Within TM, rubidium hexafluorobromate (RbBrF6) (space group R-3m, no. 166) is found to have a unit cell volume (hexagonal axes) of 375.4 Å³ and a number of atoms in the cell of 24.
InPS2Se2 (space group C2, no. 5) was studied in WC, where its unit cell volume equals 305.0 Å³ and its number of formula units Z equals 2.
stannite Cu2ZnSiTe4 (space group I-42m) was studied in PBEsol, where its unit cell volume (16 atoms) equals 416.7 Å³ and its volume per atom equals 26.04 Å³.
MgZrRuAu (space group P4mm) was studied in TM, where its conventional cell volume equals 69.25 Å³ and its number of atoms in the cell equals 4.
Within HSE06, AsIO5 (space group C2/c) is found to have a unit cell volume (28 atoms) of 329.3 Å³ and a volume per atom of 11.76 Å³.
Ru2MoW (space group I4/mmm, no. 139) was studied in r2SCAN, where its cell volume equals 117.2 Å³, its number of formula units Z equals 2 and its volume per atom equals 14.65 Å³.
Within HSEsol+SOC, Al2PtTa4Nb (space group Pm, no. 6) is found to have a unit cell volume of 131.4 Å³, a number of formula units Z of 1 and a volume per atom of 16.42 Å³.
HgCu2GeSe3Te (space group Cm, no. 8) was studied in PET-OMAD-S (machine-learned potential), where its cell volume equals 383.9 Å³ and its number of formula units Z equals 2.
Within r2SCAN, Nb2MoReAu2 (space group P4mm) is found to have a volume of the unit cell of 100.8 Å³ and a number of atoms in the cell of 6.
Within LDA, SnSiO4 (space group Cmmm, no. 65) is found to have a volume of the unit cell of 118.2 Å³, a number of formula units Z of 2 and a volume per atom of 9.850 Å³.
Na2OHBr (space group P2_1/m, no. 11) was studied in r²SCAN+rVV10, where its unit cell volume equals 162.2 Å³, its number of atoms in the cell equals 10 and its volume per atom equals 16.22 Å³.
Within optB86b-vdW, HoLiO2 (space group I4_1/amd, no. 141) is found to have a unit cell volume of 199.8 Å³ and a number of formula units Z of 4.
Y3K3TeS8 (space group R-3m, no. 166) was studied in r²SCAN+rVV10, where its unit cell volume (hexagonal axes) equals 1212 Å³, its number of formula units Z equals 3 and its volume per atom equals 26.93 Å³.
Pd2Ge (space group Pnma, no. 62) was studied in MACE-MPA-0 (machine-learned potential), where its conventional cell volume (12 atoms) equals 186.1 Å³ and its volume per atom equals 15.51 Å³.
Within rigid-ion Morse (force field), SnLi8GeO8 (space group Amm2, no. 38) is found to have a unit-cell volume of 367.8 Å³ and a number of atoms in the cell of 36.
Within r2SCAN, Li3CsCl4 (space group P-62c, no. 190) is found to have a conventional cell volume of 474.4 Å³, a number of formula units Z of 2 and a volume per atom of 29.65 Å³.